According to r2SCAN+rVV10, C6H10MnN8O (space group P-1) has a single-crystal elastic constant C45 of -1.2 GPa, a single-crystal elastic constant C46 of 1.4 GPa and a single-crystal elastic constant C56 of -0.3 GPa.
According to DFT-r2SCAN, Sr4In3Sn (space group Pmm2) has a single-crystal elastic constant C11 of 63.3 GPa, a single-crystal elastic constant C12 of 21.0 GPa, a single-crystal elastic constant C13 of 17.3 GPa, a single-crystal elastic constant C22 of 45.9 GPa, a single-crystal elastic constant C23 of 16.0 GPa and a single-crystal elastic constant C33 of 63.7 GPa.